Compound  Symmetry  Case  Functional  Remark  Linear birefringence (e-ray index minus o-ray index)
RbMgAgTe₂  I4̄m2  [001] axis strained uniaxially by -0.5%  r2SCAN  doubtful: two programs disagree under PBEsol  -0.147
Sr₂Sn  Fm3̄m  -  HLE16  -  0.000